{"compound": "niobium(110) on dititanium nitride (101)", "method": "r2SCAN+rVV10", "interfacial work of separation [J m⁻²]": 3.58, "work of adhesion Wad (at most 2γ_metal) [J m⁻²]": 3.58, "angle of contact [°]": 63.6, "interfacial spacing d [Å]": 1.89}
{"compound": "Al5C3N(0001) on aluminum antimonide (111)B", "method": "r2SCAN+rVV10", "interfacial work of separation [J m⁻²]": 0.943, "shortest interfacial contact distance [Å]": 2.10, "interface dipole potential step ΔV [eV]": -1.95}